According to r2SCAN+rVV10, KMo3O9 (space group Cm) has a unit cell volume (26 atoms) of 304.7 Å³. According to DFT-r2SCAN, Th2CuAl (space group Amm2) has a cell volume V of 197.9 Å³, a number of formula units Z of 2 and a volume per atom of 24.74 Å³. According to DFT-r2SCAN, Fe5Co6Al (space group Immm) has a unit cell volume (24 atoms) of 274.1 Å³. According to DFT (LDA), ScYN2 (space group R-3m) has a volume of the conventional unit cell (hexagonal axes) of 299.0 Å³, a number of atoms in the cell of 24 and a volume per atom of 12.46 Å³. According to r2SCAN+U, Ba3NiO4 (space group R-3) has a volume of the conventional unit cell (hexagonal axes, Z = 6) of 889.4 Å³. At the DFT-r2SCAN level, Ti3Si2N6 (space group P-3m1) shows a unit cell volume of 113.5 Å³ and a number of atoms in the cell of 11. At the HSE06+D3 level, ZnPo (space group F-43m) shows a unit cell volume of 243.0 Å³, a number of atoms in the cell of 8 and a volume per atom of 30.37 Å³. At the DFT-r2SCAN level, HgCdSeTe (space group R3m) shows a conventional cell volume (hexagonal axes) of 388.6 Å³ and a number of formula units Z of 3. According to DFT-PBEsol, Sr4Hf2ZrSnO12 (space group P2/m) has a cell volume (20 atoms) of 269.6 Å³. According to DFT-PBEsol, In2Ga2Se3S (space group Fmm2) has a unit cell volume of 769.0 Å³, a number of formula units Z of 4 and a volume per atom of 24.03 Å³. According to HSE12s+SOC, Y3Ru2Pb (space group P4/mmm) has a conventional cell volume (Z = 1) of 133.1 Å³. At the PET-MAD-S 1.6 (machine-learned potential) level, PtCdAgZn (space group P4mm) shows a unit cell volume (4 atoms) of 67.01 Å³.